Calculated properties

Q: What does DFT (PBEsol) give for the (100) surface of cubic Mn-Be compound MnBe3 in Pm-3m, no. 221?
A: The E_surf is 2.92 J/m2.

Q: What does r2SCAN meta-GGA give for the (01-11) surface of Ba2Pt3Ag8Cd6 in R-3m?
A: The E_surf is 0.81 J/m2.

Q: What does r2SCAN meta-GGA give for the (101) surface of tetragonal Rh2SmB2C in I4/mmm, no. 139 (top layer half a layer of Sm, then Rh)?
A: The E_surf is 2.06 J/m2.

Task: estimate the r2SCAN+U result for the (010) surface of groatite (NaCaMn2H2P3O12) (top layer Na, then half a layer of H4O4 and 2 O).
Answer: E_surf 0.63 J/m2

Q: What does r2SCAN meta-GGA give for the (001) surface of Hf3ZnGa3 in C2/m (12.3 Å film)?
A: The E_surf is 2.03 J/m2.

Task: estimate the r2SCAN+rVV10 result for the (110) surface of BaSiAs2 in I-42d.
Answer: E_surf 0.61 J/m2

Q: What does r2SCAN+rVV10 give for the (130) surface of orthorhombic ordered In0.5Ga0.5N in Pmc2_1, no. 26?
A: The E_surf is 1.87 J/m2.

Task: estimate the r2SCAN meta-GGA result for the (0001) surface of corundum-type V2O3 in R-3c.
Answer: E_surf 1.56 J/m2

Task: estimate the r2SCAN meta-GGA result for the (0001) surface of hexagonal Re3Zr3Si2B in P-62m, no. 189.
Answer: E_surf 2.76 J/m2

Task: estimate the r2SCAN+rVV10 result for the (010) surface of orthorhombic Li2B (lithium boride) in Cmcm, no. 63 (remark: perhaps lowered by a distortion).
Answer: E_surf 0.54 J/m2

Q: What does r2SCAN meta-GGA give for the (021) surface of triclinic Li-Mg-Ag compound Li2Mg2Ag5 in P-1, no. 2?
A: The E_surf is 0.83 J/m2.

Q: What does r2SCAN meta-GGA give for the (301) surface of tetragonal Mg-Hg-Cd-Ga compound Mg4Hg2CdGa in I4/mcm, no. 140?
A: The E_surf is 0.66 J/m2.

Q: What does r2SCAN meta-GGA give for the (011) surface of K2CuAsSe4 in Fddd?
A: The E_surf is 0.15 J/m2.

Task: estimate the r2SCAN meta-GGA result for the (-131) surface of Dy16O23(O2) in P1.
Answer: E_surf 1.10 J/m2

Task: estimate the r2SCAN+rVV10 result for the (100) surface of FrPaO3 in Pm-3m (remark: may be polar).
Answer: E_surf 1.27 J/m2

Task: estimate the r2SCAN meta-GGA result for the (114) surface of Ti6Ru3ZnAl2 in I4/mmm.
Answer: E_surf 1.99 J/m2

Task: estimate the r2SCAN meta-GGA result for the (110) surface of orthorhombic SrGe6N8 in Imm2, no. 44.
Answer: E_surf 1.49 J/m2

Task: estimate the r2SCAN meta-GGA result for the (100) surface of CaMg2Cu4 in I4/mmm (9.9 Å film).
Answer: E_surf 1.26 J/m2

Task: estimate the HSE12s result for the (11-20) surface of rhombohedral YLaAsSb in R3m, no. 160 (slab thickness = 10.8 Å) (remark: doubtful: it includes the strain energy of another functional's geometry).
Answer: E_surf 1.17 J/m2

Q: What does r2SCAN meta-GGA give for the (001) surface of tetragonal ScMoGe (scandium molybdenum germanide) in I4/mmm, no. 139?
A: The E_surf is 1.05 J/m2.

Q: What does r2SCAN+rVV10 give for the (110) surface of CuBS2 in I-42d?
A: The E_surf is 0.56 J/m2.

Q: What does r2SCAN meta-GGA give for the (101) surface of tetragonal NaYSi4 (sodium yttrium silicide) in I-4m2, no. 119?
A: The E_surf is 0.72 J/m2.

Task: estimate the r2SCAN+rVV10 result for the (110) surface of chalcopyrite SnBeAs2.
Answer: E_surf 0.97 J/m2

Task: estimate the DFT (PBEsol) result for the (101) surface of tetragonal V-Sn compound VSn in I4/mmm, no. 139 (slab thickness = 12.4 Å).
Answer: E_surf 1.58 J/m2